When Eu₂Cu₆P₅ (I4/mmm, #139) is calculated with r²SCAN, the occupation n_5d per Eu atom is 2.0, the occupation n_4f per Eu atom is 6.8, the normalized first moment of the occupied Eu 4f projected density of states about EF is -0.49 eV, the occupation n_3d per Cu atom is 9.7, the normalized first moment of the occupied Cu 3d projected density of states about EF is -3.66 eV and the occupation n_3p per P atom is 3.9.

We ran r2SCAN+U+rVV10 on CdI2-type VI2 (P-3m1) and found that its occupation n_3d per V atom is 3.7, its V 3d-band center vs. VBM (occupied states) is -0.80 eV, its occupation n_5p per I atom is 5.4 and its I 5p-band center vs. VBM (occupied states) is -2.52 eV.

We ran r²SCAN on La₄Co (I4₁/amd, #141) and found that its occupation n_5d per La atom is 2.3, its normalized first moment of the occupied La 5d projected density of states about EF is -1.26 eV, its occupation n_4f per La atom is 0.1, its normalized first moment of the occupied La 4f projected density of states about EF is -1.31 eV, its occupation n_3d per Co atom is 7.9 and its normalized first moment of the occupied Co 3d projected density of states about EF is -1.99 eV.

When Mn2PtAu4 (C2/m) is calculated with r²SCAN, the occupation n_3d per Mn atom is 5.5, the normalized first moment of the occupied Mn 3d projected density of states about EF is -3.33 eV, the occupation n_5d per Pt atom is 9.3, the normalized first moment of the occupied Pt 5d projected density of states about EF is -2.95 eV, the occupation n_5d per Au atom is 9.7 and the normalized first moment of the occupied Au 5d projected density of states about EF is -4.78 eV.